| Formula | Symmetry | Functional | Remark | Result |
|---|---|---|---|---|
| PbV₃O₇ | P2₁/m | r2SCAN meta-GGA | another spin order may be lower | magnetic moment per formula unit 3.00 μB |
| MgNi2O4 | I41/a | r2SCAN+U | - | net moment per formula unit 2.00 μB |
| Gd₃IrTe₂ | I4/mmm | r2SCAN+rVV10 | - | magnetic moment 0.00 μB per formula unit |
| L10 CoPd | - | DFT-LDA | - | total magnetic moment 2.19 μB per formula unit |
| YUBi2 | P4/mmm | DFT (PBEsol) | another spin order may be lower | magnetic moment per formula unit 2.70 μB |
| Sc2Ni2Sn | P4/mbm | DFT (PBE) | - | magnetic moment 0.00 μB per formula unit |
| Y2Pt3Cu | P63/mmc | r2SCAN meta-GGA | - | total magnetic moment 0.00 μB/formula unit |
| SmGa | Cmcm | r2SCAN meta-GGA | 4f moments left out | magnetic moment 0.3 μB/formula unit |
| FeNiMn₄O₈ | P1 | r2SCAN meta-GGA | another spin order may be lower | total magnetic moment 10.00 μB per formula unit |
| MgNbPd6 | P4/mmm | r2SCAN meta-GGA | - | net magnetic moment per f.u. 0.00 μ_B |
| RhCuAl | P4mm | r2SCAN meta-GGA | - | total spin moment per formula unit 0.00 μB |
| RbKSi₂ | P23 | r2SCAN meta-GGA | - | magnetic moment 0.00 μB per formula unit |
| Mg2Ga2O5 | P2 | r2SCAN meta-GGA | - | magnetic moment per formula unit 0.00 μB |
| Zr₃₅Ru | P6̄m2 | r2SCAN meta-GGA | - | magnetic moment per formula unit 0.00 μB |
| Ca7CdO8 | P4/mmm | r2SCAN meta-GGA | - | total spin moment 0.00 μB/formula unit |
| VPd5 | Cmmm | BEEF-vdW | other calculations of this phase find no net moment | total spin moment per formula unit 1.07 μB |
| FeMoO₄Cl | P4/nmm | r2SCAN+rVV10 | - | net moment per formula unit 0.00 μB |
| RbMnFeF₆ | Imma | r2SCAN+U | - | magnetic moment per formula unit 0.00 μB |
| Sc₉Ti₂Ta₂C₁₁ | P1̄ | r2SCAN meta-GGA | the magnetic order is undecided | magnetic moment 1.00 μB per formula unit |
| LiCa₂Ge₃ | Pnnm | r2SCAN meta-GGA | - | total spin moment 0.00 μB per formula unit |
| Mn₃Co₃Si₂ | R3m | HSE06 hybrid DFT | - | total spin moment per formula unit 14.00 μB |
| ZrW₁₇Se₃₆ | P6̄m2 | r2SCAN+rVV10 | - | magnetic moment 0.00 μB per formula unit |
| Ti₂CoS₃ | P6₃22 | PBEsol+SOC | not the ground state | net magnetic moment 2.81 μB/formula unit |
| AgCo₂NiF₈ | Cmmm | r2SCAN meta-GGA | not the ground state | magnetic moment 9.0 μB per formula unit |